DFT results

monoclinic Np(PO4)F (P2_1/c) was studied in r2SCAN and HSE06, where its high-frequency relative permittivity equals 3.22, its ionic contribution to the dielectric constant equals 8.13, its refractive index (RI) equals 1.80, its optical anisotropy Δn equals 0.083, its reflectivity below the band gap equals 0.081 and its electronic polarisability equals 9.67 Å³ per formula unit.